orthorhombic magnesium zirconium nitride (Mg<sub>2</sub>Zr<sub>5</sub>N<sub>8</sub>) (Immm, orthorhombic); r²SCAN; unit cell volume (30 atoms) 420.0 Å³
cubic lead scandium sulfide (PbSc<sub>2</sub>S<sub>4</sub>) (Fd-3m, cubic); r²SCAN+rVV10; unit cell volume (56 atoms) 1373 Å³
tetragonal HfZrVNi intermetallic (P4mm, tetragonal); PET-OMat-S (machine-learned potential); unit cell volume (4 atoms) 68.28 Å³; volume per atom 17.07 Å³
tetragonal magnesium zinc oxide (Mg<sub>3</sub>ZnO<sub>4</sub>) (P4/mmm, tetragonal); GGA-PBE; unit cell volume 77.98 Å³; number of formula units Z 1; volume per atom 9.747 Å³
rhombohedral Zn<sub>2</sub>SeS (R3m, rhombohedral); r²SCAN; unit cell volume (hexagonal axes, 12 atoms) 253.6 Å³; volume per atom 21.13 Å³
brookite titanium(IV) oxide (Pbca, orthorhombic); GGA-PBEsol; unit cell volume (24 atoms) 256.0 Å³
tetragonal TiPt<sub>8</sub> intermetallic (I4/mmm, tetragonal); EAM (force field); unit cell volume 274.2 Å³; number of atoms in the cell 18
monoclinic vanadium oxide (V<sub>4</sub>O<sub>9</sub>) (C2/m, monoclinic); r²SCAN+U+rVV10; unit cell volume (Z = 4) 617.8 Å³
Ti3MoCo2Si2Ge (Imm2); MACE-MPA-0 (machine-learned potential); unit cell volume 499.5 Å³; number of formula units Z 4
HfZrIrCo (F-43m); HSE06 (remark: not the ground state); unit cell volume (Z = 4) 275.8 Å³; volume per atom 17.24 Å³
Sb2GaAl2As5 (Cm); GGA-PBEsol; unit cell volume 499.0 Å³; number of atoms in the cell 20
Sc2Te3 (R-3m); PBE+D3(BJ); unit cell volume (hexagonal axes, 15 atoms) 426.2 Å³
NbNi3 (Pmmn); r²SCAN; unit cell volume 96.32 Å³; number of atoms in the cell 8; volume per atom 12.04 Å³
tetragonal barium iron hafnium oxide (BaFe<sub>2</sub>HfO<sub>6</sub>) (P4/mmm, tetragonal); GGA-PBEsol; unit cell volume 105.0 Å³; number of atoms in the cell 10
wurtzite cadmium(II) selenide; r²SCAN; unit cell volume 115.5 Å³; number of atoms in the cell 4
orthorhombic yttrium hafnium oxide (Y<sub>2</sub>HfO<sub>5</sub>) (Cmcm, orthorhombic); HSE06; unit cell volume 493.8 Å³; number of formula units Z 4; volume per atom 15.43 Å³